In<sub>4</sub>PAs<sub>3</sub> [Pmn2<sub>1</sub>]
functional: r²SCAN
volume of the conventional unit cell (16 atoms): 444.4 Å³